formula, space group, theory, result
Mn3SnO8, P63mc, r2SCAN+U, average on-site IFC (Mn) 467 N/m; average on-site IFC (Sn) 390 N/m; average on-site IFC (O) 246 N/m
HfZr3O8, I-42m, r2SCAN, average on-site IFC (Hf) 329 N/m; average on-site IFC (Zr) 323 N/m; average on-site IFC (O) 220 N/m